In1 Y2 Zn1 (Fm-3m), neutral H interstitial defect, 32-site supercell; r2SCAN+D3(BJ)-ATM+SOC; density of states within about 0.4 eV of the Fermi level: 0.565 states/eV per atom
Al1 Sb2 Ti5 (C2/c), neutral Al monovacancy, 32-site supercell; GGA-PBEsol; density of states within about 0.4 eV of the Fermi level: 1.074 states/eV per atom
Ti10ON (P-1), +2% uniaxial strain along [001]; HSE06; density of states within about 0.4 eV of the Fermi level: 0.469 states/eV per atom; energy relative to the unstrained cell: 4.138 meV/atom; uniaxial stress, positive in tension: 4.320 GPa
TaMnSe5 (P21/m), -0.75% uniaxial strain along [010]; EV93 (remark: not the ground state); density of states within about 0.4 eV of the Fermi level: 0.303 states/eV per atom; spin polarisation near the Fermi level: 57.22 %; largest spin moment on one atom: 3.579 μB